Simulation summary

Calculations on Sr6Te5Se (C2/m) with PBEsol yield a unit cell volume of 840.2 Å³ and a number of formula units Z of 2.
Calculations on YSc2In3Se6 (C2/m) with SOGGA yield a cell volume (24 atoms) of 593.5 Å³.